With HSE06+D3, we obtain for HfSe$_{2}$ [#164] a volume of the conventional unit cell (Z = 1) of 71.28 Å³.
With r2SCAN0, we obtain for Ba$_{2}$Hg(BO$_{3}$)$_{2}$ [#12] a volume of the conventional unit cell of 419.1 Å³ and a number of formula units Z of 2.
Calculations on Ba3SnS [Cmcm] with r²SCAN yield a unit cell volume of 825.6 Å³ and a number of atoms in the cell of 20.
With GGA-PBEsol, we obtain for C14 SmOs$_{2}$ a unit cell volume of 213.3 Å³ and a number of formula units Z of 4.
With MS0, we obtain for Mg$_{3}$OSe$_{2}$ [#71] a unit-cell volume of 199.6 Å³ and a number of formula units Z of 2.
With r2SCAN+rVV10, we obtain for K$_{2}$NaInSb$_{2}$ [#64] a unit cell volume (48 atoms) of 1597 Å³.
Calculations on Cd5S4Te [I-4] with GGA-PBEsol yield a unit cell volume (20 atoms) of 528.9 Å³ and a volume per atom of 26.44 Å³.
With WC, we obtain for RbO [#64] a unit-cell volume (16 atoms) of 338.4 Å³ and a volume per atom of 21.15 Å³.